First-principles data

compound; space group; system; method; remark; result
ordered Zr0.5Ti0.5O2; Pc; -; r²SCAN; -; lowest zone-centre optic mode frequency (negative when imaginary) 139.2 cm⁻¹
Sr2PbO4; Pbam; hole-type charge carriers; HSE06 with spin–orbit coupling; -; "maximum power factor divided by relaxation time at 300 K 12 ×10¹⁰ W/(m K² s); maximum power factor divided by relaxation time at 600 K 26 ×10¹⁰ W/(m K² s); maximum power factor divided by relaxation time at 900 K 32 ×10¹⁰ W/(m K² s)"
LiCuCl4; P2_1/c; -; r²SCAN with spin–orbit coupling; -; r2SCAN-calculated gap including spin-orbit effects 0.73 eV
Sc4GeTe4; C2/m; temperature: 300, mass of: Sc, mass: 127.6; Boltzmann equation in r²SCAN, with Sc's mass set to 127.6; without scattering by electrons; "b-axis lattice thermal conductivity at 300 K (BTE, r2SCAN) with the atomic mass of one element changed 4.97 W/(m·K); κph ∥ c (300 K, phonon BTE, DFT-r2SCAN, modified mass for one element) 2.97 W/(m·K)"
Zr2TaTe6; C2/m; -; r²SCAN+rVV10; -; "size of the Ta NMR quadrupolar coupling CQ 1306 MHz; highest Ta NQR frequency 274 MHz"
orthorhombic Cu2GeSe3; Imm2; -; r²SCAN; -; "number of electrons in occupied 3d states per Cu atom 9.7; centroid of the occupied Cu 3d PDOS (EF = 0) -2.31 eV; number of electrons in occupied 4s states per Ge atom 1.4; centroid of the occupied Ge 4s PDOS (EF = 0) -9.93 eV; number of electrons in occupied 4p states per Ge atom 2.2; number of electrons in occupied 4p states per Se atom 4.6"
Al4Cr2O9; P-3c1; -; r²SCAN+U and HSE06; -; "electronic dielectric constant 3.72; lattice contribution to the permittivity ε_latt 6.42; real part of the refractive index 1.93; birefringence 0.005; reflectance in the transparent region below the gap 0.101; electronic polarizability 15.2 Å³ per formula unit"
Cs2La2HfS6; C2/m; -; r²SCAN+rVV10; -; me* 0.83 m0
Ca3N2; R-3c; Tb on Ca's site; r²SCAN with HSE06 band edges; "further charges may be stable; 4f levels left out"; "(0/1+) CTL above the VBM 1.70 eV; (0/1+) CTL below the CBM 0.02 eV"
CaYCuTe2Se; Cmcm; hole-type charge carriers; r²SCAN with spin–orbit coupling; The undoped crystal's own electrons and holes change the coefficient by 10 μV/K or more up to 10¹⁹ per cm³ at 900 K, and the second set's often at heavier doping and lower temperature too. Those values hang on the gap, and on giving electrons and holes the same relaxation time. r2SCAN usually makes a gap too narrow. HSE06 gives these bands a gap of 1.01 eV; "Seebeck coefficient α for a doping density of 1e+18/cm³ at 300 K 386 uV/K; Seebeck coefficient α for a doping density of 1e+19/cm³ at 300 K 201 uV/K; Seebeck coefficient α for a doping density of 1e+20/cm³ at 300 K 91 uV/K; Seebeck coefficient α for a doping density of 1e+21/cm³ at 300 K 27 uV/K"
rock-salt BaS; -; Sr_Ba center, in the growth that favours it most; r²SCAN+rVV10 with HSE06 band edges; -; formation energy for EF in the middle of the band gap 0.04 eV
alpha-ZrSi; Pnma; Si 2p3/2 core level; HSE06; -; Fermi-level-referenced binding energy (BE) 99.13 eV